First-principles data

Q: What does r2SCAN with spin–orbit coupling give for hole transport in SrLaAlO$_4$ (I4mm)?
A: The Seebeck coefficient at 300 K (doping 1e+18 per cm³) is 705 μV/K, the Seebeck coefficient at 300 K (doping 1e+19 per cm³) is 507 μV/K, the Seebeck coefficient at 300 K (doping 1e+20 per cm³) is 314 μV/K and the Seebeck coefficient at 300 K (doping 1e+21 per cm³) is 141 μV/K.